Calculated properties

Q: What does HSE06 hybrid DFT give for Sc3PtMn2 (P4/mmm)?
A: The unit cell volume (6 atoms) is 117.0 Å³.

Q: What does r2SCAN meta-GGA give for Fe2MoAl (Fm-3m)?
A: The unit cell volume is 207.5 Å³, the number of formula units Z is 4 and the volume per atom is 12.97 Å³.

Q: What does SevenNet-0+D3(BJ) (machine-learned potential) give for strontium hexafluorozirconate (Fm-3m)?
A: The unit cell volume is 701.7 Å³, the number of atoms in the cell is 32 and the volume per atom is 21.93 Å³.

Task: estimate the DFT (PBEsol) result for Hf2Zr3Zn (P4/mmm).
Answer: unit cell volume 124.1 Å³ and number of atoms in the cell 6

Task: estimate the PET-OMAD-S (machine-learned potential) result for AlB2-type CaGa2.
Answer: unit cell volume 64.26 Å³ and number of formula units Z 1

Task: estimate the MACE-MPA-0+D3(BJ) (machine-learned potential) result for zirconium tetrachloride (P2/c).
Answer: unit cell volume 284.3 Å³ and number of formula units Z 2

Q: What does r2SCAN meta-GGA give for Pd3Pt5 (R-3m)?
A: The unit cell volume (hexagonal axes, 24 atoms) is 362.6 Å³.

Task: estimate the r2SCAN meta-GGA result for TiNbSi3C5 (P3m1).
Answer: unit cell volume (Z = 1) 116.9 Å³

Q: What does MACE-MPA-0 (machine-learned potential) give for Cu2HgSnTe3Se (Cm)?
A: The unit cell volume (Z = 2) is 477.5 Å³ and the volume per atom is 29.84 Å³.

Q: What does optB88-vdW give for WMoS4 (P-6m2)?
A: The unit cell volume is 110.4 Å³ and the number of formula units Z is 1.

Task: estimate the r2SCAN+rVV10 result for PdIn (P6/mmm).
Answer: unit cell volume (6 atoms) 120.2 Å³

Task: estimate the DFT-LDA result for tricopper silicide (P4/mmm).
Answer: unit cell volume (Z = 1) 45.48 Å³

Q: What does r2SCAN+D3(BJ) give for La5Si3 (I4/mcm)?
A: The unit cell volume (Z = 4) is 879.4 Å³.

Q: What does PBE+D3 give for rutile TiO2 (P42/mnm)?
A: The unit cell volume (6 atoms) is 62.76 Å³ and the volume per atom is 10.46 Å³.

Q: What does PET-OMAD-S (machine-learned potential) give for SrCaAg4Ge2S8 (P222)?
A: The unit cell volume is 340.7 Å³ and the number of formula units Z is 1.

Task: estimate the BEEF-vdW result for RbAuF6 (R-3).
Answer: unit cell volume (hexagonal axes) 423.0 Å³, number of formula units Z 3 and volume per atom 17.63 Å³